Fe2PtNi (space group Cmmm) was studied in EAM (force field), where its unit cell volume (8 atoms) equals 94.44 Å³.

Zn$_{2}$V$_{2}$O$_{7}$ (zinc pyrovanadate) (space group P$\bar{3}$1m, no. 162) was studied in r2SCAN+rVV10, where its unit cell volume equals 153.7 Å³ and its number of formula units Z equals 1.

Within PBE+U, TlFe$_{5}$O$_{8}$ (space group C2/m, no. 12) is found to have a unit cell volume (Z = 2) of 339.4 Å³.

Rb$_{2}$PtC$_{6}$N$_{6}$ (space group P$\bar{3}$1m, no. 162) was studied in PBEsol, where its unit cell volume (15 atoms) equals 347.8 Å³.

CdZn$_{3}$S$_{2}$Se$_{2}$ (space group P3m1, no. 156) was studied in Stillinger-Weber (force field), where its unit cell volume (8 atoms) equals 178.9 Å³.

V$_{4}$AuAlC$_{2}$ (space group P$\bar{6}$m2, no. 187) was studied in OFR2, where its unit cell volume equals 96.11 Å³ and its number of formula units Z equals 1.

Within r2SCAN, ZnInHfN$_{3}$ (space group P2$_{1}$, no. 4) is found to have a unit cell volume of 338.6 Å³, a number of formula units Z of 4 and a volume per atom of 14.11 Å³.

LiCuSi$_{2}$B$_{12}$ (space group C2/m, no. 12) was studied in r2SCAN, where its unit cell volume equals 565.1 Å³ and its number of formula units Z equals 4.

Within HSE06, RbSrCaO6I (space group R3) is found to have a unit cell volume (hexagonal axes, 30 atoms) of 487.0 Å³.

Within PET-OMat-S+D3(BJ) (machine-learned potential), Ga$_{2}$SeS (space group P3m1, no. 156) is found to have a unit cell volume of 183.4 Å³, a number of formula units Z of 2 and a volume per atom of 22.93 Å³.

Hf5N4 (space group I4/m) was studied in r2SCAN, where its unit cell volume equals 229.3 Å³ and its number of atoms in the cell equals 18.

Zn$_{8}$SeTe$_{7}$ (space group Pmm2, no. 25) was studied in PBEsol, where its unit cell volume (16 atoms) equals 432.5 Å³.

Within MACE-MPA-0 (machine-learned potential), TiCo$_{6}$Al$_{5}$ (space group Cmmm, no. 65) is found to have a unit cell volume of 285.0 Å³ and a number of atoms in the cell of 24.

Lu$_{6}$In$_{2}$N (space group Fm$\bar{3}$m, no. 225) was studied in PET-OMat-S (machine-learned potential), where its unit cell volume equals 847.2 Å³ and its number of formula units Z equals 4.

Within r2SCAN, LiCa$_{5}$Ag$_{5}$Sn (space group Imm2, no. 44) is found to have a unit cell volume of 578.6 Å³ and a number of atoms in the cell of 24.

ErP (erbium monophosphide) (space group Fm$\bar{3}$m, no. 225) was studied in PBEsol (remark: not the ground state), where its unit cell volume (Z = 4) equals 171.2 Å³ and its volume per atom equals 21.40 Å³.

Within HSE06, Pt3Ag2Cu2 (space group C2/m) is found to have a unit cell volume of 209.2 Å³ and a number of atoms in the cell of 14.

Within SevenNet-0 (machine-learned potential), γ-manganese monosulfide (remark: not the ground state) is found to have a unit cell volume of 90.28 Å³ and a number of atoms in the cell of 4.

monoclinic Al4GaInPd4 (space group C2/m) was studied in r2SCAN, where its unit cell volume equals 334.3 Å³ and its number of formula units Z equals 2.

Within r2SCAN+D3(BJ), ZrNiAs (space group Cmcm, no. 63) is found to have a unit cell volume of 199.2 Å³ and a number of atoms in the cell of 12.

Within MACE-MPA-0 (machine-learned potential), Sr$_{2}$BiVO$_{6}$ (space group P4/mmm, no. 123) (remark: not the ground state) is found to have a unit cell volume of 145.3 Å³ and a number of atoms in the cell of 10.

BaAlSn (space group P$\bar{6}$m2, no. 187) was studied in r2SCAN+rVV10, where its unit cell volume (6 atoms) equals 192.6 Å³.

Within r2SCAN+rVV10, C$_{6}$H$_{3}$N$_{2}$SBr (space group P$\bar{1}$, no. 2) is found to have a unit cell volume (Z = 2) of 326.8 Å³ and a volume per atom of 12.57 Å³.

Mo$_{3}$Co$_{2}$C (space group P4$_{1}$32, no. 213) was studied in r2SCAN, where its unit cell volume (Z = 4) equals 298.6 Å³.

NaNbS$_{2}$ (space group P$\bar{6}$m2, no. 187) was studied in PET-MAD-S 1.6 (machine-learned potential), where its unit cell volume equals 72.12 Å³ and its number of formula units Z equals 1.

Within r2SCAN+rVV10, SiC$_{2}$ (silicon dicarbide) (space group Pbam, no. 55) is found to have a unit cell volume (Z = 8) of 232.3 Å³.

Within vdW-DF-cx, Cu$_{2}$TeBr$_{6}$ (space group R$\bar{3}$, no. 148) is found to have a unit cell volume (hexagonal axes) of 713.5 Å³ and a number of atoms in the cell of 27.

Rb2NaBP2 (space group C2/m) was studied in r2SCAN+rVV10, where its unit cell volume equals 688.8 Å³ and its number of formula units Z equals 4.

Within r2SCAN+rVV10, Sr$_{2}$ZnAsN (space group P2$_{1}$/m, no. 11) is found to have a unit cell volume of 223.2 Å³ and a number of atoms in the cell of 10.

Hg$_{5}$Cd$_{2}$Te$_{7}$ (space group R$\bar{3}$m, no. 166) was studied in PET-OMat-S (machine-learned potential), where its unit cell volume (hexagonal axes, Z = 3) equals 1220 Å³ and its volume per atom equals 29.06 Å³.

Within PET-OMAD-S+D3(BJ) (machine-learned potential), Li$_{8}$SnSiO$_{8}$ (space group Amm2, no. 38) is found to have a unit cell volume (36 atoms) of 337.3 Å³.

TiSi$_{2}$O$_{6}$ (space group P$\bar{3}$1m, no. 162) was studied in MS1, where its unit cell volume (9 atoms) equals 78.55 Å³.